DFT results

Sr-Au-Cu compound Sr2AuCu (No. 225) by vdW-DF-cx => lowest zone-center optical phonon frequency (negative if imaginary) 75.48 1/cm
cadmium lanthanum oxide (CdLa3O) (No. 221) by DFT-r2SCAN => lowest zone-center optical phonon frequency (negative if imaginary) 63.70 1/cm
GeLaNO2 (No. 74) by BEEF-vdW => lowest zone-center optical phonon frequency (negative if imaginary) 69.87 1/cm
Pb6S2Se3Te (No. 12) by DFT-PBEsol => lowest zone-center optical phonon frequency (negative if imaginary) -37.75 1/cm
hafnium zirconium titanium nitride (Hf2ZrTiN2) (No. 38) by PET-MAD-S 1.6 (machine-learned potential) => lowest zone-center optical phonon frequency (negative if imaginary) 42.20 1/cm
potassium zinc fluoride (K3Zn2F7) (No. 139), under biaxial strain of +2.4% in the (100) plane by DFT-PBEsol => lowest zone-center optical phonon frequency (negative if imaginary) 61.85 1/cm, one-third of the trace of the high-frequency dielectric tensor 2.277, n_avg (long-wavelength limit, mean over directions) 1.509
AlAs2Ga3P2 (No. 35) by DFT-PBEsol => lowest zone-center optical phonon frequency (negative if imaginary) 79.17 1/cm, mean κ_lat (T = 300 K) 29.42 W/m·K, mean κ_lat of the monoisotopic crystal at T = 300 K 30.00 W/m·K
γ-AlTi, -3% strain along the [001] axis, no transverse cell relaxation by HISS => lowest zone-center optical phonon frequency (negative if imaginary) 306.9 1/cm
BaHMgP (No. 186), under biaxial strain of -3% in the (0001) plane by PET-OMAD-S+D3(BJ) (machine-learned potential) => lowest zone-center optical phonon frequency (negative if imaginary) 73.88 1/cm
Cu2SeSnTe3Zn (No. 8) by DFT-PBEsol => lowest zone-center optical phonon frequency (negative if imaginary) 49.97 1/cm
Ca3AlN3 (P4/mmm), -1% uniaxial strain along [001] by DFT-HSE06 => lowest zone-center optical phonon frequency (negative if imaginary) 115.6 1/cm
Sc4TiO8 (C2/m), +1.5% biaxial strain in the (010) plane by DFT-PBEsol => lowest zone-center optical phonon frequency (negative if imaginary) -182.6 1/cm, one-third of the trace of the high-frequency dielectric tensor 4.828, n_avg (long-wavelength limit, mean over directions) 2.197